DFT results

We ran PBEsol on NaInCl4 [I-4] (remark: doubtful: two programs disagree under PBEsol) and found that its volume of the conventional unit cell is 406.9 Å³ and its number of atoms in the cell is 12.

We ran mBEEF on SrSiTeO6 [P-6c2] and found that its cell volume is 233.0 Å³ and its number of atoms in the cell is 18.

When Cs2Pt [Fm-3m] is calculated with PBE, the cell volume (12 atoms) is 558.8 Å³.

When RhSn2 [I4/mcm] is calculated with AM05, the unit-cell volume (12 atoms) is 231.4 Å³ and the volume per atom is 19.28 Å³.

We ran PBEsol on B2SbP [Pmc2_1] and found that its volume of the unit cell (Z = 2) is 115.2 Å³.

When BeZn3S4 [I-42m] is calculated with r²SCAN, the unit-cell volume is 290.2 Å³ and the number of formula units Z is 2.

We ran PET-OMat-S (machine-learned potential) on Pd3Ag2Pb [Cmmm] and found that its volume of the conventional unit cell (Z = 2) is 210.8 Å³ and its volume per atom is 17.57 Å³.

We ran r²SCAN on LiSc4Al3 [P4/mmm] and found that its unit cell volume (8 atoms) is 156.2 Å³.

When BaZnW2Te6 [P2] is calculated with r²SCAN, the conventional cell volume is 2628 Å³ and the number of atoms in the cell is 80.

When Ca5Al2 [Ibam] is calculated with r²SCAN, the conventional cell volume (Z = 4) is 896.0 Å³.

We ran MACE-MPA-0 (machine-learned potential) on HfGeO4 [Cmmm] and found that its cell volume V is 134.3 Å³ and its number of formula units Z is 2.

We ran r²SCAN on PdPtSe2 [Pmmm] and found that its volume of the conventional unit cell is 87.14 Å³ and its number of formula units Z is 1.